r²SCAN run on Te2Y5Zn2 (Cmce) finished: magnon bandwidth = 147 meV
r²SCAN run on Cl9Cu2K3Mn (P-3m1) finished: magnon bandwidth = 103 meV
r²SCAN run on FeInY2 (P4/mmm) finished: magnon bandwidth = 305 meV